DFT results

[MACE-MPA-0 (machine-learned potential)] BaMg2S3 in Immm: volume of the conventional unit cell = 284.0 Å³, number of formula units Z = 2, volume per atom = 23.67 Å³
[DFT (LDA)] GeSi7 in I-42m: volume of the conventional unit cell (16 atoms) = 324.3 Å³, volume per atom = 20.27 Å³
[BLYP] ULa2O6 in P-3m1: volume of the conventional unit cell (Z = 1) = 138.0 Å³
[optB88-vdW] WNb2ReS8 in P-6m2: volume of the conventional unit cell = 228.9 Å³, number of formula units Z = 1
[r2SCAN+rVV10] GdInPo2 in R-3m: volume of the conventional unit cell (hexagonal axes, Z = 3) = 429.7 Å³
[DFT (PBE)] elemental silver: volume of the conventional unit cell = 71.25 Å³, number of atoms in the cell = 4
[HSEsol] Cu11Hg6CdSn5BTe24 in P1: volume of the conventional unit cell = 1385 Å³, number of formula units Z = 1
[rSCAN] MgPd3Cu2 in P-3m1: volume of the conventional unit cell = 83.50 Å³, number of atoms in the cell = 6, volume per atom = 13.92 Å³